Simulation summary

ScPSe [P4/nmm]
functional: r2SCAN+rVV10
cell volume V (Z = 2): 108.0 Å³
volume per atom: 18.00 Å³

BaCr2F12 [R-3]
functional: r2SCAN+U
volume of the conventional unit cell (hexagonal axes): 650.7 Å³
number of atoms in the cell: 45

BaCu5AgP2 [P4/mmm]
functional: r2SCAN meta-GGA
conventional cell volume: 150.9 Å³
number of formula units Z: 1
volume per atom: 16.77 Å³

Sn2Ge3Se5 [R-3m]
functional: r2SCAN+rVV10
unit cell volume (hexagonal axes): 713.3 Å³
number of atoms in the cell: 30

SrV2(P2O7)2 [P-1]
functional: r2SCAN+U
unit-cell volume (21 atoms): 259.3 Å³

RbAg2PS4 [I-42m]
functional: HSEsol
conventional cell volume: 361.6 Å³
number of formula units Z: 2
volume per atom: 22.60 Å³

IrRh2P3I5Cl [Cm]
functional: MACE-MPA-0+D3(BJ) (machine-learned potential)
volume of the unit cell (Z = 2): 601.4 Å³

ZrCu4In [F-43m]
functional: r2SCAN+rVV10
conventional cell volume (Z = 4): 344.9 Å³
volume per atom: 14.37 Å³